| Crystal | Space group | System | Theory | Remark | Result |
|---|---|---|---|---|---|
| CSe2 | Cmce | at 6 GPa | PET-OMAD-S+D3(BJ) (machine-learned potential) | doubtful: it relaxed to a cell whose proportions differ from the given one's by over 8% | lowest optical phonon at the zone centre (negative if imaginary) 63.08 cm⁻¹ |
| low-temperature La₂WO₆ | - | Co substitutional on W (CoW), at (0.05, 0.73, 0.82), Wyckoff 4a | r2SCAN with HSE06 band edges | further charges may be stable | unpaired electrons (charge +2) 5; unpaired electrons (charge 0) 3; unpaired electrons (charge -1) 2; unpaired electrons (charge -4) 3 |
| K2InSbI6 | R3 | - | GGA-PBEsol | - | volume 44.2 Å³ per atom |
| Bi₂RuTiO₆ | R-3m | under 3 GPa | GGA-PBEsol | - | computed band gap 0.00 eV |
| Ca3Al2Ge2 | Immm | - | HSE06 with spin–orbit coupling | - | undoped Seebeck coefficient (a, 300 K) -5 μV/K; undoped Seebeck coefficient (a, 600 K) -11 μV/K; undoped Seebeck coefficient (a, 900 K) -16 μV/K; undoped Seebeck coefficient (b, 900 K) 12 μV/K |
| Bi₀.₂₅Y₀.₇₅VO₄ | I4₁/amd | random substitutional alloy | r²SCAN | - | volume 13.6 Å³ per atom |
| tetragonal germanium oxide | - | Ga–As defect pair (GaGe–AsGe) | HSE | shallow levels aren't counted | only stable charge 0 e |
| ordered GaTe₀.₅S₀.₅ | P-6m2 | P3m1 site ordering, fraction of unlike pairs = 0% | r²SCAN | doubtful: it includes the strain energy of another functional's geometry | energy relative to the P-3m1 order with 0% unlike pairs -0.303 meV/atom |